Calculated properties

crystal	symmetry	functional	cell volume (hexagonal axes) [Å³]	number of atoms in the cell
rhombohedral Cd$_{2}$P$_{2}$Se$_{6}$	R$\bar{3}$, #148	r2SCAN+rVV10	745.2	30